First-principles data

InGa12AlN14 [#26] / AMSET (r²SCAN's bands fitted to HSE06's, with spin-orbit coupling) / μ_p at 300 K from AMSET: 68 cm2/V·s / maximum p-type power factor at 300 K from AMSET: 11.1 μW/(cm K²) / S (AMSET, p = 10¹⁹ cm⁻³, T = 300 K): 347 μV K⁻¹ / p-type zT_max at 300 K for an assumed κ_lat: 0.26 / μ_h (AMSET, 300 K, second-best axis): 67 cm2/V·s / hole POP scattering rate at 300 K (undoped crystal): 10.3 per ps